DFT (r2SCAN) gives LaCo2Zn [R-3m] a Vzz at the La nucleus of -10.9 ×10²¹ V/m², an EFG asymmetry parameter η at the La site of 0.00, a magnitude of the La quadrupole coupling constant of 54.5 MHz, a La NQR frequency ν_NQR (highest line) of 11.7 MHz, a Vzz at the Co nucleus of 5.40 ×10²¹ V/m² and an EFG asymmetry parameter η at the Co site of 0.00.
r²SCAN+rVV10 predicts that C12H8BrCuN2 [P-1] has a Vzz at the Cu nucleus of -4.80 ×10²¹ V/m², an EFG asymmetry parameter η at the Cu site of 0.51, a magnitude of the Cu quadrupole coupling constant of 25.5 MHz, a Cu NQR frequency ν_NQR (highest line) of 13.3 MHz, a Vzz at the Br nucleus of -12.9 ×10²¹ V/m² and an EFG asymmetry parameter η at the Br site of 0.93.